DFT-r2SCAN run on Mo13Cr3 (#38) finished: energy above hull = 88 meV/atom, cohesive energy = 5.14 eV/atom, states at Fermi level = 0.41 per eV per atom, unenhanced Sommerfeld coefficient = 15.4 mJ/(mol K²), density = 9.64 g/cm³